According to WC, CoCu2Al2 (I4/mmm) (remark: other calculations of this phase find no net moment) has a net magnetic moment of 1.47 μB/formula unit.
According to r2SCAN, spinel MgNi₂O₄ has a total spin moment of 2.00 μB per formula unit.
According to r2SCAN, CrZn₂Ga (P4/mmm) has a total magnetic moment per formula unit of 0.00 μB.
At the r2SCAN level, BaSr₃HfTiO₈ (Amm2) shows a net magnetic moment of 0.00 μB per formula unit.
According to optB88-vdW, La2NiSiO6 (P4/mmm) (remark: not the ground state) has a net moment per formula unit of 0.52 μB.
According to rVV10, ScMn2Al4 (I4/mmm) (remark: other calculations of this phase find no net moment) has a net moment per formula unit of 3.18 μB.
At the r2SCAN level, Fe₆CoPt (P4/mmm) shows a total magnetic moment per formula unit of 19.39 μB.
According to r2SCAN, NpRu₂Ge₂ (I4/mmm) (remark: other calculations of this phase find no net moment) has a magnetic moment per formula unit of 3.95 μB.
At the r2SCAN level, Ag₁₆Cd₇TcSi₈O₃₂ (P1) shows a net moment per formula unit of 0.00 μB.
According to r2SCAN+U, K2U3O9 (P4mm) has a magnetic moment of 0.00 μB/formula unit.
At the r2SCAN level, LaIr3B2 (P6/mmm) shows a net moment per formula unit of 0.00 μB.
At the r2SCAN level, TiNbCo4Ag2 (P-4m2) (remark: doubtful: the cells may be in different spin or electronic states, so their differences needn't come from the stated change; another spin order may be lower) shows a total spin moment of 0.79 μB per formula unit.
At the PBE level, CrNi₃ (R3̄m) (remark: another spin order may be lower) shows a total spin moment per formula unit of 1.11 μB.
At the r2SCAN+rVV10 level, K₂Sn₂O₃ (I2₁3) shows a magnetic moment of 0.00 μB per formula unit.
According to r2SCAN, Au₂GaAlO₄ (P3̄m1) has a total spin moment per formula unit of 0.00 μB.
At the r2SCAN level, NiCu₂Sn₃ (P6₃/mmc) shows a total magnetic moment of 0.00 μB per formula unit.
At the PBEsol+SOC level, Ti₂Cu₃Ga (Cmmm) (remark: another spin order may be lower) shows a magnetic moment per formula unit of 1.72 μB.
According to r2SCAN, Rb₃MoHO₄ (I4/mcm) has a total magnetic moment per formula unit of 0.00 μB.
At the HSE06 level, Ta₃Co₇MoAl (P3m1) (remark: another spin order may be lower) shows a total magnetic moment per formula unit of 15.01 μB.
At the r2SCAN level, NaAgS (P4/nmm) shows a total magnetic moment of 0.00 μB/formula unit.
At the r2SCAN level, CaYTl (P6₃/mmc) shows a total magnetic moment of 0.00 μB per formula unit.
According to PBEsol, PtNi₆Al (P4/mmm) (remark: another spin order may be lower) has a magnetic moment of 2.18 μB/formula unit.
At the PBE level, manganese molybdate (Cmcm) shows a net magnetic moment of 0.00 μB/formula unit.
At the r2SCAN level, KLaZn₂O₄ (P3̄m1) shows a total magnetic moment per formula unit of 0.00 μB.